rhombohedral Ba3Sc4O9 in No. 166, antisite barium on the scandium sublattice, 6c (0, 0, 0.16) by r2SCAN with HSE06 band edges (remark: further charges may be stable) → (0/−) CTL above the VBM 1.37 eV, (0/−) CTL below the CBM 3.58 eV
Mg3Be2CdTe6 in Cm by hybrid DFT (HSE06) (remark: doubtful: it includes the strain energy of another functional's geometry) → formation energy referenced to the P31m phases of Be5CdTe6 and Mg5CdTe6 41.88 meV atom⁻¹
monoclinic AuAsO2 in No. 11, +0.8% (001) biaxial strain by DD-RSH-CAM → computed band gap Eg 2.80 eV
rhombohedral Ag2ZrCl6 (0001) surface in No. 148, 5.8-Å-thick slab by hybrid DFT (HSE06) → surface electron affinity (EA) 4.21 eV
zinc-blende aluminium phosphide in No. 216 by DFT (r2SCAN) → mean linear thermal expansivity at 1000 K 4.8 ×10⁻⁶ K⁻¹, mean linear thermal expansivity at 1300 K 4.9 ×10⁻⁶ K⁻¹
hexagonal HfRe2 in No. 194 by DFT (r2SCAN) → unscreened Drude plasma frequency ħω_p 4.23 eV, lowest of the three principal unscreened plasma energies 4.08 eV, plasmonic FOM (−Re ε/Im ε) at 633 nm 0.04, solar absorptance of an opaque sample 38 %, visible light transmittance of a 10 nm film 14 %, bandwidth of hyperbolic dispersion 0.00 eV
hexagonal CaPd2Au3 in No. 191 by DFT (r2SCAN) → DOS at EF with SOC 0.27 per eV per atom
rhombohedral RbHoSeS in No. 160 by r2SCAN+rVV10 shifted to the HSE06 gap → static refractive index n(0) 2.21, ε∞ 4.88, real refractive index (589 nm) 2.33, long-wavelength refractive-index anisotropy 0.093, optical birefringence at 589 nm 0.124, Abbe number (νd) 14